First-principles data

As2MgO6 [P-42_1m, no. 113] by SCAN → volume of the conventional unit cell 175.0 Å³, number of formula units Z 2
CaCuO4Pb [I4mm, no. 107] by DFT-PBEsol → volume of the conventional unit cell 168.8 Å³, number of formula units Z 2, volume per atom 12.06 Å³
NiRu2Si6 [P-3m1, no. 164] by PET-OMat-S (machine-learned potential) → volume of the conventional unit cell (9 atoms) 132.0 Å³
LiO4Rb [I-42d, no. 122] by DFT-r2SCAN → volume of the conventional unit cell (24 atoms) 349.4 Å³